Calculated properties

half-Heusler TiPdSn (F-43m) by hybrid DFT (HSE06) → net moment 0.00 μB/formula unit
LaLuMn4Ge4 (P4/mmm) by DFT (r2SCAN) → magnetic moment 0.00 μB per formula unit
Ba2Mn3Ir (Ama2, No. 40) by DFT-PBE → magnetic moment per formula unit 0.00 μB
Co4Be3Ge (P4/mmm, No. 123) by r2SCAN+rVV10 → net moment per formula unit 0.00 μB
K2FeI4 (P21/m, No. 11) by r2SCAN+rVV10 → magnetic moment 0.00 μB/formula unit
FeTc3O12 (R-3c) by DFT (r2SCAN) → magnetic moment per formula unit 0.00 μB
RbSr2As5 (Cmc21, No. 36) by r2SCAN+rVV10 → magnetic moment 0.00 μB/formula unit
ThB2C (Pmma, No. 51) by DFT (r2SCAN) → magnetic moment per formula unit 0.00 μB
Mn2PCl (P3m1, No. 156) by DFT (r2SCAN) (remark: not the ground state) → net magnetic moment 6.98 μB per formula unit
GdHICl (P-3m1, No. 164) by r2SCAN+rVV10 → magnetic moment 0.00 μB per formula unit
ErIrSi3 (I4mm, No. 107) by MGGAC (remark: other calculations of this phase find no net moment) → total magnetization 2.65 μB per formula unit
HgF2 (mercury(II) fluoride) (Pnma, No. 62) by DFT (r2SCAN) → total magnetization 0.00 μB per formula unit
BiXeF7 (P21/m, No. 11) by DFT (r2SCAN) → net moment per formula unit 0.00 μB
Sr7Cu16CrO24 (Cm, No. 8) by DFT (r2SCAN) → net moment 0.00 μB/formula unit
In2W2O5 (P21/c, No. 14) by r2SCAN+rVV10 → net magnetic moment 0.00 μB per formula unit
KCoAsO4 (R-3, No. 148) by r2SCAN+U → net magnetic moment 0.00 μB per formula unit
Nb5B12 (P6/mmm, No. 191) by DFT-PBE → magnetic moment per formula unit 0.00 μB
HfFeAg4 (F-43m, No. 216) by MGGAC (remark: another spin order may be lower) → total magnetic moment 1.99 μB/formula unit
NaMn3S6 (P-3m1, No. 164) by DFT (r2SCAN) → magnetic moment 10.0 μB/formula unit
TaNi2 (I4/mmm, No. 139) by DFT-PBE → magnetic moment per formula unit 0.00 μB
SrCu2O2 (I41/amd, No. 141) by r2SCANh → magnetic moment 0.00 μB/formula unit
AgPtF6 (C2/c) by DFT (r2SCAN) → net moment per formula unit 0.00 μB
Sr2Ta2O7 (strontium pyrotantalate) (Cmcm, No. 63) by DFT (r2SCAN) → magnetic moment 0.00 μB/formula unit
CaCrF6 (R-3) by r2SCAN+U (remark: the magnetic order is undecided) → total magnetization 2.0 μB per formula unit
NaLi2Br3 (Cmc21, No. 36) by DFT-PBEsol → total magnetization 0.00 μB per formula unit
LiFe2O2N (Cmc21, No. 36) by DFT-PBE → magnetic moment 0.00 μB per formula unit
Ba3IrAu (P21/m, No. 11) by DFT (r2SCAN) (remark: the magnetic order is undecided) → total magnetization 0.23 μB per formula unit
MnRuAs (P-62m, No. 189) by PBE+rVV10L → total magnetic moment per formula unit 4.00 μB
orthorhombic YMnO3 (Pnma) by DFT (r2SCAN) → total spin moment 0.00 μB/formula unit
MnPt4 (R-3m, No. 166) by DFT (r2SCAN) → magnetic moment 0.00 μB/formula unit
orthorhombic Sm(CO3)(OH) (P212121, No. 19) by DFT (r2SCAN) (remark: 4f moments left out) → net moment per formula unit 0.00 μB
FeRh2O4 (I41/amd, No. 141) by DFT (r2SCAN) (remark: other calculations of this phase find no net moment) → total spin moment 4.00 μB/formula unit